Simulation summary

[r²SCAN] Ni5PtSi3 (nickel platinum silicide) (space group Amm2): unit cell volume (18 atoms) = 211.3 Å³
[rMS-RPBEl] Lu2S (lutetium sulfide) (space group P63mc): unit cell volume = 141.7 Å³, number of formula units Z = 2
[HSE] MgCuCd2Se4 (space group I-42m): unit cell volume = 417.9 Å³, number of formula units Z = 2
[GGA-PBEsol] BaHgO2 (barium mercury oxide) (space group R-3m): unit cell volume (hexagonal axes) = 280.9 Å³, number of atoms in the cell = 12